Calculated properties

| formula | symmetry | system | functional | remark | result |
|---|---|---|---|---|---|
| AgCd2AlS4 | I-42m | - | r2SCAN+rVV10+SOC | doubtful | harmonic average of the effective mass of holes over crystal directions 1.308 m₀ |
| Ag16Al15SbTe8Se24 | P1 | - | HSEsol | with spin-orbit coupling | formation energy ΔEcp relative to the most competing phases 36 meV per atom |
| Cs6Au2HCl3 | C2/m | - | r2SCAN+rVV10 | - | effective mass of electrons 0.51 m₀ |
| BaPtCdGa2 | I-4m2 | -0.75% uniaxial deformation along [110] | SCAN | - | DOS within ~0.2 eV of EF 0.605 states/eV per atom |
| MgCd2Hg2Se5 | I-4m2 | - | PET-OMAD-S (machine-learned potential) | - | average volume per atom 28.0 Å³/atom |
| MnFe3PdNi | Pm | - | PET-OMat-S (machine-learned potential) | - | K0 137 GPa |
| LaPd2SbAs | P4/nmm | - | OFR2 | doubtful: it includes the strain energy of another functional's geometry | heat of formation -0.98 eV per atom |
| SrCa7Mn6Al2O20 | P1 | - | r2SCAN+U | - | density of states effective mass for electrons 0.57 m₀; effective density of states for electrons at T = 300 K 1.1e+19 per cm³; energy separation to the next conduction band of the same spin 0.64 eV; energy distance to the bottom of the conduction band of opposite spin 0.68 eV; effective mass of holes 2.4 m₀; mdh* 2.3 m₀ |
| Ni5ZnP | P4/mmm | - | r2SCAN | - | shortest Ni–P bond length 2.21 angstrom; shortest Ni–Zn bond length 2.52 angstrom |
| Mn2FeAlO6 | P1 | - | r2SCAN+U shifted to the HSE06 gap | - | calculated absorption onset energy minus bandgap 0.04 eV; threshold energy for direct absorption of 10 per micrometer 2.49 eV; absorption coefficient at 589 nm from direct transitions 4.0 per μm; ideal solar cell efficiency for a 0.5 μm thick absorber with direct absorption only 25.5 % |
| Nb3Au/4H-SiC(0001) Schottky contact | - | - | r2SCAN with HSE06 band edges | this method failed its lab check | n-type barrier height 0.85 eV; p-type barrier height 2.28 eV |
| LaFeGe2 | P-1 | - | r2SCAN | - | occupation n_5d per La atom 2.2; EF-referenced center of mass of the occupied La 5d partial DOS -2.60 eV; occupation n_4f per La atom 0.2; EF-referenced center of mass of the occupied La 4f partial DOS -1.67 eV; occupation n_3d per Fe atom 6.8; EF-referenced center of mass of the occupied Fe 3d partial DOS -2.48 eV |